Calculated properties

Crystal; Symmetry; Method; Remark; Result
Ag4O2N2S; Pna2_1; DFT (r2SCAN); -; "volume of the conventional unit cell 541.4 Å³; number of atoms in the cell 36"
strontium calcium gold phosphide SrCaAu2P2; Imm2; PET-OMat-S (machine-learned potential); -; "volume of the conventional unit cell 538.9 Å³; number of atoms in the cell 24"
KEuGeS4; P2_1; vdW-DF2; -; "volume of the conventional unit cell 394.5 Å³; number of formula units Z 2"
Lu2Re2C3; C2/m; DFT-PBEsol; -; "volume of the conventional unit cell (Z = 2) 188.3 Å³; volume per atom 13.45 Å³"
Mo-Ir compound MoIr2; Cmcm; DFT (r2SCAN); -; "volume of the conventional unit cell 174.1 Å³; number of formula units Z 4"
ZrMoS4; Pmmn; GFN1-xTB (tight binding); doubtful: it relaxed to a cell whose proportions differ from the given one's by over 8%; volume of the conventional unit cell (12 atoms) 233.8 Å³
CuMgMnPtSe4; P-3m1; r2SCAN+rVV10; -; volume of the conventional unit cell (Z = 4) 621.8 Å³
beryllium vanadium oxide BeV2O6; I-42d; DFT (r2SCAN); -; "volume of the conventional unit cell 652.0 Å³; number of atoms in the cell 36"
Mg3WO6; R3; optB88-vdW; -; "volume of the conventional unit cell (hexagonal axes) 326.1 Å³; number of atoms in the cell 30"
potassium sodium hydride K3NaH4; Pm-3m; DFT-PBEsol; -; volume of the conventional unit cell (8 atoms) 161.5 Å³
Pt-Mg compound PtMg2; Fm-3m; optB88-vdW; -; "volume of the conventional unit cell 244.0 Å³; number of atoms in the cell 12; volume per atom 20.33 Å³"
half-Heusler MgPtSb; F-43m; DFT (r2SCAN); -; volume of the conventional unit cell (Z = 4) 249.2 Å³
tin lead silicide SnPb7Si4; P1; DFT-PBEsol; -; "volume of the conventional unit cell 359.1 Å³; number of formula units Z 1"
chromium antimony trisulfide (CrSbS3); Pnma; DFT (r2SCAN); -; "volume of the conventional unit cell 417.7 Å³; number of atoms in the cell 20"
francium gold bromide Fr2AuBr; R-3m; r2SCAN+rVV10; -; "volume of the conventional unit cell (hexagonal axes, Z = 3) 584.0 Å³; volume per atom 48.67 Å³"
zinc thioaluminate (ZnAl2S4); Pmm2; DFT (r2SCAN); -; "volume of the conventional unit cell 146.7 Å³; number of formula units Z 1"
hafnium tantalum niobium nitride HfTaNb2N4; P4mm; DFT-PBEsol; -; volume of the conventional unit cell (Z = 1) 85.78 Å³
nickel carbide (Ni3C); R-3c; DFT-PBE; -; "volume of the conventional unit cell (hexagonal axes) 237.4 Å³; number of formula units Z 6"
ZrTi2C3; Immm; PET-OMAD-S (machine-learned potential); -; "volume of the conventional unit cell (Z = 2) 130.9 Å³; volume per atom 10.91 Å³"
Cd3Be2S4Te; R3m; DFT (r2SCAN); -; volume of the conventional unit cell (hexagonal axes, Z = 3) 676.8 Å³
RhSn2; Fm-3m; vdW-DF-cx; -; "volume of the conventional unit cell (Z = 4) 254.2 Å³; volume per atom 21.18 Å³"
Mg-Pt-Cu compound Mg2Pt5Cu; I4/mmm; DFT-PBEsol; -; "volume of the conventional unit cell 233.9 Å³; number of formula units Z 2"
Cd2Sn3S3Se2; R-3m; DFT-PBEsol; -; "volume of the conventional unit cell (hexagonal axes) 696.1 Å³; number of atoms in the cell 30"
silver mercury iodide (Ag2HgI4); I-4; r2SCAN+rVV10; -; "volume of the conventional unit cell (Z = 2) 508.5 Å³; volume per atom 36.32 Å³"
Si7C3; R3m; BLYP; -; "volume of the conventional unit cell (hexagonal axes) 443.0 Å³; number of formula units Z 3"
Sb4GaNAs4; I-4; DFT-PBEsol; -; "volume of the conventional unit cell (Z = 2) 468.4 Å³; volume per atom 23.42 Å³"
lead magnesium selenide Pb3MgSe4; R-3m; PET-MAD-S 1.6 (machine-learned potential); -; "volume of the conventional unit cell (hexagonal axes) 652.9 Å³; number of atoms in the cell 24; volume per atom 27.20 Å³"
Ta-Nb compound Ta3Nb4; I4/mmm; DFT-PBEsol; -; volume of the conventional unit cell (Z = 2) 246.3 Å³
zirconium nitride Zr3N2; R-3c; DFT (r2SCAN); -; "volume of the conventional unit cell (hexagonal axes, Z = 6) 433.8 Å³; volume per atom 14.46 Å³"
niobium palladium silicide Nb2PdSi2; Immm; hybrid DFT (HSE06); -; volume of the conventional unit cell (10 atoms) 150.7 Å³
Nb-W compound Nb5W2; R-3m; DFT (r2SCAN); -; "volume of the conventional unit cell (hexagonal axes, 21 atoms) 363.3 Å³; volume per atom 17.30 Å³"
cubic germanium telluride; Fm-3m; DFT (LDA); -; volume of the conventional unit cell (8 atoms) 204.1 Å³